Simulation summary

Calculations on tetragonal La-Y-Sn compound La$_2$YSn$_2$ (P4/mbm) with r2SCAN yield a 5d-projected local density of states at the Fermi level per eV per lanthanum atom of 0.68, a 4f-projected local density of states at the Fermi level per eV per lanthanum atom of 0.062, a 4d-projected local density of states at the Fermi level per eV per yttrium atom of 0.82, a 5s-projected local density of states at the Fermi level per eV per tin atom of 0.012 and a 5p-projected local density of states at the Fermi level per eV per tin atom of 0.23.
With r2SCAN, we obtain for orthorhombic Ti-Cr-Ga compound Ti$_8$CrGa$_2$ (Immm) an elastic tensor component C$_{44}$ of 49.9 GPa, an elastic tensor component C$_{55}$ of 63.6 GPa and an elastic tensor component C$_{66}$ of 64.8 GPa.